Computed values

rev-vdW-DF2 run on Sn2NP (R-3m) finished: unit cell volume (hexagonal axes) = 223.6 Å³, number of formula units Z = 3, volume per atom = 18.63 Å³